DFT results

Formula  Space group  Case  Method  Remark  Result
Ca2Pd4SiGeSb2  Amm2  -  HSE06  -  calculated band gap 0.00 eV
ordered Mg0.4Cd0.6Se  I-4m2  Li-on-Mg substitution  DD-RSH-CAM  further charges may be stable  transition level above valence band (+1/-1) 0.75 eV; transition level below conduction band (+1/-1) 2.17 eV
cesium tantalum arsenide Cs7TaAs4  Pmn21  -  r2SCAN+rVV10  -  field gradient Vzz (Ta) -4.21 ×10²¹ V/m²; field gradient's asymmetry (Ta) 0.94; quadrupole coupling size (Ta) 322 MHz; highest NQR line (Ta) 62.5 MHz
NbCrN  P4/nmm  +2% uniaxial strain along [001]  HSE06  -  lowest optical phonon at the zone centre (negative if imaginary) 144.6 cm⁻¹
CaPuV2O8  I-4m2  -  r2SCAN+U  -  nearest neighbours (V–O) 1.71 Å; nearest neighbours (Pu–O) 2.31 Å; nearest neighbours (Ca–O) 2.36 Å
titanium aluminum antimonide Ti5AlSb3  P63/mcm  -  r²SCAN  -  states at the Fermi level per eV per atom of its element (Ti 3d) 0.91; states at the Fermi level per eV per atom of its element (Al 3p) 0.11; states at the Fermi level per eV per atom of its element (Sb 5s) 0.009; states at the Fermi level per eV per atom of its element (Sb 5p) 0.078
zirconium aluminum antimonide Zr2AlSb3  P-4m2  -  r²SCAN  -  nearest neighbours (Al–Sb) 2.78 Å; nearest neighbours (Zr–Sb) 2.98 Å
aluminum gallium germanide AlGa2Ge  P4/mmm  -  PBEsol  without LO-TO splitting  top optical phonon 214 cm⁻¹
VNa3OS3  Cmc21  holes  HSE06 + spin-orbit coupling  -  Seebeck coefficient at 900 K (doping 1e+18 per cm³) 775 μV/K; Seebeck coefficient at 900 K (doping 1e+19 per cm³) 576 μV/K; Seebeck coefficient at 900 K (doping 1e+20 per cm³) 379 μV/K; Seebeck coefficient at 900 K (doping 1e+21 per cm³) 188 μV/K
rock-salt hafnium(III) nitride  Fm-3m  -  r²SCAN  -  states at the Fermi level 0.30 per eV per atom
rhombohedral CdCl2 (0001)/tetragonal Ga2Te5 (100) heterointerface  -  -  r2SCAN+rVV10 with HSE06 band edges  -  valence offset (film less substrate) -2.87 eV; conduction offset (film less substrate) 0.495 eV
intermetallic MgCuAl  Imma  at a pressure of 20 GPa  PBEsol  -  density of states within about 0.2 eV of the Fermi level 0.199 states/eV per atom
ordered MgSe0.8S0.2  R-3m  -  G0W0 with spin-orbit coupling  -  calculated band gap 3.49 eV
orthorhombic Cu3Sn (100)/hexagonal Dy (0001)  -  -  r2SCAN+rVV10  -  work of separation 2.72 J/m²; shortest distance across 2.78 Å; contact potential 1.41 eV
lead titanium oxide PbTiO4  I41md  -  r2SCAN shifted to the HSE06 gap  -  refractive index at long wavelengths 2.40; electronic permittivity 5.77; refractive index at 589 nm 2.54; birefringence at long wavelengths 0.203; birefringence at 589 nm 0.218; onset of direct absorption at 1 per μm 3.05 eV
cesium titanium chloride CsTi2Cl7  P2/c  -  r2SCAN+U+rVV10 shifted to the HSE06 gap  -  refractive index at 589 nm (at 27° from c) 1.87; refractive index at 589 nm (along b) 1.90; refractive index at 589 nm (at 25° from a) 1.99
Y3Ca2Si3O13  P63/m  -  r²SCAN  -  electrons per atom (filled shells, Y 4d) 1.1; band centre from the valence band top (filled shells, Y 4d) -2.70 eV; electrons per atom (filled shells, Si 3p) 0.9; band centre from the valence band top (filled shells, Si 3p) -3.68 eV; electrons per atom (filled shells, O 2p) 5.1; band centre from the valence band top (filled shells, O 2p) -2.12 eV
Al11O15N  P1  -  r²SCAN  -  elastic constant (C45) -1.2 GPa; elastic constant (C46) 11.0 GPa; elastic constant (C56) 1.2 GPa
K3LiNp2O6  C2/m  -  r2SCAN shifted to the HSE06 gap  -  onset of direct absorption at 1 per μm 3.35 eV; calculated onset above band gap 0.02 eV; onset of direct absorption at 10 per μm 3.42 eV; direct absorption at 589 nm 0.00 per μm; efficiency of an ideal solar cell 0.5 μm thick by direct absorption 2.0 %
bismuth magnesium ruthenium oxide Bi2MgRuO6  P21/c  -  r2SCAN and HSE06  -  strongest infrared line 106 cm-1; strongest infrared line's intensity 1240 km/mol; total infrared intensity 10659 km/mol; highest polar longitudinal frequency 652 cm-1
KSnO(PO4)  Pna21  Sb on Sn's site, site 4a at 0.25 0.75 0.8, in the growth that favours it most  r2SCAN with HSE06 band edges  -  formation energy with Fermi level at valence band top (charge +1) -3.02 eV; formation energy with Fermi level at valence band top (charge -1) 5.11 eV
MnSO4F  P-1  -  r2SCAN+U  -  other spins edge below the valence band top 0.67 eV; other spins edge above the conduction band bottom 2.32 eV
C15H13N3  P-1  -  r2SCAN+rVV10 shifted to the HSE06 gap  -  refractive index at long wavelengths 1.86; electronic permittivity 3.46; refractive index at 589 nm 1.94; birefringence at long wavelengths 0.427; birefringence at 589 nm 0.534; Abbe number 13
Y6Ir5Ag  Immm  -  r²SCAN  -  mean Bader basin volume (Y) 14.1 Å³; mean Bader basin volume (Ir) 27.5 Å³; mean Bader basin volume (Ag) 23.0 Å³